First-principles data

r2SCAN with HSE06 band edges gives interstitial Sc in Sc6WO12 in R-3 (in the growth that favours it most) (remark: further charges may be stable) a formation energy at the VBM for charge state +3 of -6.39 eV and a formation energy at the VBM for charge state +2 of -2.80 eV.

r2SCAN gives Mg2Pt3Ga in R-3m a formation enthalpy of -0.8 eV per atom.

r2SCAN+rVV10 with HSE06 band edges predicts that the BaMg₂P₂ (0001)/cubic La₂O₃ (110) heterointerface has a ΔEv (BaMg₂P₂ relative to La₂O₃) of 2.40 eV and a ΔEc (BaMg₂P₂ relative to La₂O₃) of -0.75 eV.

r2SCAN predicts that CsK₂Au₃Br₆ in C2/m has a volume per atom of 48 Å3/atom.

r2SCAN predicts that MnFe₂Rh in I4̄m2 has an unscreened Drude plasma energy of 3.96 eV, a lowest principal unscreened plasma frequency of 3.56 eV, a ħω of the lowest plasmon of 11.14 eV, a LSPR quality factor −ε′/ε″ (λ = 633 nm) of 0.02, a solar-weighted absorptance of an optically thick sample of 38 % and a visible light transmission (VLT) through a 10 nm film of 16 %.

r2SCAN predicts that MgPd₆In₈ in R3̄ has a resistivity–mean free path product along the worst axis of 18.4 ×10⁻¹⁶ Ω m².

r2SCAN with HSE06's shift predicts that amorphous Ge37In12Te51 (remark: a learned potential made the glass) has a n at 1550 nm of 4.603.

HSE06 gives GeV(BO₃)₂ in R3̄ a computed bandgap energy of 3.2 eV.